First-principles data

r2SCAN run on Sc7Ir2Te2 (Imm2) finished: conventional cell volume (Z = 2) = 485.8 Å³
PBE run on Ga4As3Sb (Cm, No. 8) finished: volume of the conventional unit cell = 408.7 Å³, number of formula units Z = 2
PBEsol run on YCuSe2 (P21/c, No. 14) finished: unit-cell volume = 324.6 Å³, number of formula units Z = 4, volume per atom = 20.28 Å³
PBE0 run on SrO2 (I4/mmm, No. 139) finished: unit cell volume = 83.70 Å³, number of formula units Z = 2, volume per atom = 13.95 Å³
HSE06 run on MgCdPt2In2 (P-4m2, No. 115) finished: unit cell volume = 129.1 Å³, number of formula units Z = 1
r2SCAN run on CaRh6Ge4 (P-6m2) finished: cell volume V (11 atoms) = 169.5 Å³
PET-MAD-S 1.6+D3(BJ) (machine-learned potential) run on MgHg3Se4 (I-42m, No. 121) finished: cell volume = 454.0 Å³, number of formula units Z = 2
SevenNet-0 (machine-learned potential) run on LuZnSn2 (P4/nmm) finished: unit cell volume (Z = 2) = 183.8 Å³